Calculated properties

Ca3GeN3 [R-3] by r²SCAN => shear modulus G 56 GPa, elastic modulus (E) 137 GPa
FeMnCaP2 [I-4m2, no. 119] by r²SCAN => shear modulus G 32.0 GPa, elastic modulus (E) 79.7 GPa, Poisson's ratio ν 0.24, ρ 4.22 g/cc, K 42.2 GPa, A_U 1.8
RhMnBi2O8 [Cmmm, no. 65] by r²SCAN => shear modulus G 72.2 GPa, elastic modulus (E) 191 GPa, Poisson's ratio ν 0.32, ρ 8.04 g/cc, K 176 GPa
perovskite HfSrS3 by r²SCAN => shear modulus G 35.0 GPa, elastic modulus (E) 87.6 GPa, Poisson's ratio ν 0.25, ρ 5.28 g/cc, K 57.4 GPa, A_U 0.69
Ta4GaP [P4/mcc] by r²SCAN => shear modulus G 108 GPa, elastic modulus (E) 278 GPa, Poisson's ratio ν 0.29, ρ 14.2 g/cc, K 218 GPa, A_U 0.09
IrSr4O6 [R-3c, no. 167] by r²SCAN => shear modulus G 51.5 GPa, elastic modulus (E) 133 GPa, Poisson's ratio ν 0.29, ρ 6.51 g/cc, K 106 GPa, A_U 0.42
Sn5In12Te12 [I-43m, no. 217] by GGA-PBEsol => shear modulus G 15 GPa, elastic modulus (E) 37 GPa
W3Si4 [I4/mmm] by DFT-LDA => shear modulus G 191 GPa, elastic modulus (E) 459 GPa
Cr4CaC4 [I4/m, no. 87] by r²SCAN => shear modulus G 99.1 GPa, elastic modulus (E) 253 GPa, Poisson's ratio ν 0.28, ρ 5.06 g/cc, K 188 GPa, A_U 0.35
WInMg2O6 [P1, no. 1] by r²SCAN+U => shear modulus G 79.6 GPa, elastic modulus (E) 206 GPa, Poisson's ratio ν 0.29, ρ 6.59 g/cc, K 167 GPa, A_U 0.08
Ni4Co [I4/mmm, no. 139] by r²SCAN => shear modulus G 107 GPa, elastic modulus (E) 278 GPa
Al3VO7 [R3] by r²SCAN => shear modulus G 89 GPa, elastic modulus (E) 216 GPa